Ta₅Mn₄Fe(110) surface (P4/mmm, tetragonal), 4.3 Å thick film; PBEsol+DMFT; γel: 44.06 mJ/(mol K²)